Computed values

r2SCAN with HSE06 band edges gives a H_i center in rhombohedral LiNbO3 (space group R3c) (growth conditions most conducive to defect formation) a formation energy in the +1 charge state with the Fermi level at the valence band maximum of -2.62 eV, a formation energy in the 0 charge state with the Fermi level at the valence band maximum of 1.70 eV and a formation energy in the -1 charge state with the Fermi level at the valence band maximum of 6.31 eV.
r2SCAN+rVV10 with HSE06 band edges gives Ge vacancy in Ag2HgGeTe2S2 (space group C2) (in the growth that favours it most) a formation energy in the -4 charge state with the Fermi level at the valence band maximum of 5.94 eV.